{"formula": "Ti2SnO6", "sg": "P-31m, No. 162", "case": "F_O defect", "xc": "a hydrogen-like model (on r²SCAN's band mass)", "remark": "a hydrogen-like estimate", "HSE06-calculated depth ΔE of the deepest defect level from the closer of E_c and E_v [eV]": 0.01, "dopant donor level below the CBM (HSE06) [eV]": 0.01}